{"compound": "monoclinic hafnia", "space_group": "No. 14", "system": "N_O–Sc_Hf", "method": "HSE06", "remark": "N_O–Sc_Hf(+4) has rearranged away from the named sites; N_O–Sc_Hf(+3) has rearranged away from the named sites", "charge-state transition level (4+/3+) referenced to the VBM [eV]": 0.95, "charge-state transition level (4+/3+) under the CBM [eV]": 4.74}
{"compound": "scheelite-type zirconium orthosilicate", "system": "N_O", "method": "HSE06", "acceptor ionization energy (0/−) [eV]": 2.48, "charge-state transition level (0/−) under the CBM [eV]": 3.50}